Calculated properties

* H2MnOCl2 in Pnma: r²SCAN (remark: other calculations of this phase find no net moment) magnetic moment 5.00 μB per formula unit
* FeCo4Al in P4/nmm: r²SCAN magnetic moment 9.7 μB per formula unit
* Na3Nb3O6(BO3)2 in Pc: r²SCAN magnetic moment 0.00 μB per formula unit
* RbNiP3O9 in P-6c2: PBE+U magnetic moment 0.00 μB per formula unit
* Ta3AgSi in P4/nmm: r²SCAN magnetic moment 0.00 μB per formula unit
* BaSm2O4 in Pnma: r2SCAN+rVV10 (remark: 4f moments left out) magnetic moment 0.00 μB per formula unit
* Fe2Ru(CN)6 in P-31m: r²SCAN magnetic moment 0.00 μB per formula unit
* SrCuSb in P63/mmc: r²SCAN magnetic moment 0.00 μB per formula unit
* Ta6Mo in C2/m: r²SCAN magnetic moment 0.00 μB per formula unit
* Ca2OsBiO6 in R-3: LDA (remark: another spin order may be lower) magnetic moment 2.77 μB per formula unit
* Y7Al in Fm-3m: r²SCAN magnetic moment 0.00 μB per formula unit
* NaPb2NdS4 in Cmmm: r2SCAN+rVV10 (remark: 4f moments left out) magnetic moment 0.00 μB per formula unit
* HfFeCu2 in P1: r²SCAN (remark: the magnetic order is undecided) magnetic moment 1.82 μB per formula unit
* Ge3As4 in P-43m: HSE06 magnetic moment 0.00 μB per formula unit
* Mg4NiO5 in C2/m: PBEsol+SOC magnetic moment 2.00 μB per formula unit
* SrMg8Hg3Se12 in P1: HSEsol magnetic moment 0.00 μB per formula unit
* strontium fluoride in P42/mnm: r²SCAN magnetic moment 0.00 μB per formula unit
* tricalcium aluminate in R-3m: r2SCAN+rVV10 magnetic moment 0.00 μB per formula unit
* Ca4RuSn in C2/c: r²SCAN magnetic moment 0.60 μB per formula unit
* NiCoOF3 in Pmn21: r2SCAN+U magnetic moment 0.00 μB per formula unit
* scheelite hafnium germanate: r²SCAN magnetic moment 0.00 μB per formula unit
* åkermanite (dicalcium magnesium disilicate): HSE06 magnetic moment 0.00 μB per formula unit
* Ti2BN in Pmmm: revTPSS magnetic moment 0.00 μB per formula unit
* Li3Pb in Fm-3m: r²SCAN magnetic moment 0.00 μB per formula unit